Simulation summary

Calculations on YCu$_{12}$ in I4/mmm, No. 139 with DFT-r2SCAN yield a states at the Fermi level of 0.36 per eV per atom.